First-principles data

When orthorhombic Ir3PtCu2B3 (iridium platinum copper boride) (Amm2, No. 38) is calculated with r²SCAN, the G-modulus is 89.3 GPa, the Young's modulus is 240 GPa, the Poisson's ratio is 0.34, the density ρ is 15.1 g/cm³, the modulus of hydrostatic compression is 251 GPa and the universal elastic anisotropy index is 0.34.
We ran r2SCAN+rVV10 on monoclinic CuC4N2H4Cl2 (C2/m, No. 12) and found that its mn* at 18° to the bc-plane normal is 5.5 m0, its effective electron mass in the b direction is 6.5 m0 and its electron effective mass along a direction 18° from [001] is 23 m0.